Computed values

| formula | theory | spin polarisation of the current towards the majority spin [%] |
|---|---|---|
| Heusler-type Mn3Si | DFT (PBEsol) | -28 |